Calculated properties

cubic Hf3NbCN3 (Pm-3m, cubic); SOGGA; volume of the conventional unit cell 90.04 Å³; number of atoms in the cell 8
rhombohedral Sr4PdO6 (R-3c, rhombohedral); r2SCAN; volume of the conventional unit cell (hexagonal axes, 66 atoms) 974.8 Å³
Bi3Se2S2 (C2/m); r2SCAN+rVV10; volume of the conventional unit cell (14 atoms) 410.3 Å³
ScPd2Mg2 (P-3m1); PET-OMAD-S (machine-learned potential); volume of the conventional unit cell 95.64 Å³; number of atoms in the cell 5; volume per atom 19.13 Å³
tetragonal Cs2MnF2I4 (I4/mmm, tetragonal); BEEF-vdW; volume of the conventional unit cell (Z = 2) 742.6 Å³; volume per atom 41.26 Å³
tetragonal KSrAs (P4/nmm, tetragonal); PET-OMAD-S+D3(BJ) (machine-learned potential); volume of the conventional unit cell 207.7 Å³; number of atoms in the cell 6; volume per atom 34.62 Å³
orthorhombic CoCu3 (Pmm2, orthorhombic); PBEsol; volume of the conventional unit cell 44.45 Å³; number of formula units Z 1; volume per atom 11.11 Å³
ilmenite magnesium metastannate; PBEsol; volume of the conventional unit cell (hexagonal axes, Z = 6) 340.3 Å³; volume per atom 11.34 Å³
trigonal W2SSe2Te (P3m1, trigonal); rev-vdW-DF2; volume of the conventional unit cell 125.7 Å³; number of atoms in the cell 6
BaSrTi2O6 (I4mm); PBEsol+U (remark: doubtful); volume of the conventional unit cell (20 atoms) 247.8 Å³; volume per atom 12.39 Å³
KTl(CN)4 (Cmmm); r2SCAN; volume of the conventional unit cell (Z = 4) 938.0 Å³
monoclinic InAl3N4 (Cm, monoclinic); r2SCAN; volume of the conventional unit cell 185.6 Å³; number of formula units Z 2; volume per atom 11.60 Å³
orthorhombic MgHg3S2Se2 (Fmm2, orthorhombic); r2SCAN; volume of the conventional unit cell 861.1 Å³; number of atoms in the cell 32
2H-aluminum phosphide; r2SCAN; volume of the conventional unit cell 82.25 Å³; number of formula units Z 2
PdNi (C2/m); PBE; volume of the conventional unit cell 105.9 Å³; number of atoms in the cell 8
orthorhombic InAl3As4 (Pmm2, orthorhombic); PBEsol; volume of the conventional unit cell 192.2 Å³; number of formula units Z 1; volume per atom 24.03 Å³